formula	space group	functional	remark	result
As7 Ba3 Cd4 Ce1 Li1 Mg1	R3m, No. 160	r²SCAN	-	energy above the convex hull of competing phases 36 meV/atom
As1 S1 Sc1	P3m1, No. 156	PBEsol	-	energy above the convex hull of competing phases 82 meV/atom; density of states at the Fermi level 0.27 per eV per atom
zirconium ruthenium aluminum carbide (Zr₃Ru₁₂AlC₄)	P4/mmm, No. 123	HSE06	-	energy above the convex hull of competing phases 22 meV/atom
magnesium nickel sulfide (MgNi₄S₅)	P-6m2, No. 187	r²SCAN+rVV10	-	energy above the convex hull of competing phases 15 meV/atom
Co1 La11 Ni1 Sb10 Te1	P1, No. 1	r²SCAN	with spin-orbit coupling	energy above the convex hull of competing phases 61 meV/atom
NaLiGd2Mg2Si2O8F4	I41/acd	r²SCAN	-	energy above the convex hull of competing phases -2 meV/atom
La3In2Al3O12	Ia-3d	r²SCAN	-	energy above the convex hull of competing phases 38 meV/atom
cesium lanthanum telluride (CsLaTe₂)	Cmcm, No. 63	r²SCAN+rVV10	-	energy above the convex hull of competing phases 35 meV/atom
SiTeS	C2/m	r²SCAN	with spin-orbit coupling	energy above the convex hull of competing phases 31 meV/atom
nickel titanium oxide (Ni₃TiO₅)	R-3m, No. 166	r²SCAN+U	-	energy above the convex hull of competing phases 19 meV/atom
manganese iron nickel boride (MnFeNi₂B₄)	Pmm2, No. 25	r²SCAN	-	energy above the convex hull of competing phases 13 meV/atom; density of states at the Fermi level 0.35 per eV per atom
hafnium nitride (Hf₃N₄)	Pnma, No. 62	r²SCAN+rVV10	-	energy above the convex hull of competing phases -90 meV/atom
As1 Ga1 Hf2 S1 Se1	P-4m2, No. 115	r²SCAN	with spin-orbit coupling	energy above the convex hull of competing phases 52 meV/atom
Mn1 O6 Pb2 Te1	Fm-3m, No. 225	r²SCAN+U	with spin-orbit coupling	energy above the convex hull of competing phases 37 meV/atom
O9 P2 Ti2	C2/m, No. 12	r²SCAN	-	energy above the convex hull of competing phases -3 meV/atom